compound; theory; remark; n-SBH [eV]; p-SBH [eV]; experiment
HfSi2 on top of Si(111); r2SCAN with HSE06 band edges; this method failed its lab check; 0.47; 0.65; HfSi2 on Si: Schottky barrier for electrons 0.53 eV (n-type Si)